compound, method, remark, formation energy [eV/atom]
amorphous Si68Al22Sc10 oxide, DFT (r2SCAN), a learned potential made the glass, -3.002
a-Si₂₅.₁La₈Al₆.₈O₃₆.₁N₂₄.₁, DFT (r2SCAN), a learned potential made the glass, -2.331
"a-Se-Sb (31 at.% Sb, balance Se)", r2SCAN+rVV10, a learned potential made the glass, -0.116
amorphous Al59Si23Y18 oxide, DFT (r2SCAN), a learned potential made the glass, -3.199
"a-Se-Ge-Te-Ga (32 at.% Ge, 20.3 at.% Te and 10 at.% Ga, balance Se)", r2SCAN+D3, a learned potential made the glass, -0.184
amorphous Si53Mg30Sc17 oxide, DFT (r2SCAN), a learned potential made the glass, -3.051
amorphous silicon aluminum yttrium oxide (Si₀.₇₄Al₀.₁₈Y₀.₀₈O₁.₈₇), DFT (r2SCAN), a learned potential made the glass, -2.997
amorphous silicon yttrium magnesium oxide (Si₀.₄₉Y₀.₄₃Mg₀.₀₈O₁.₇₀₅), DFT (r2SCAN), a learned potential made the glass, -3.310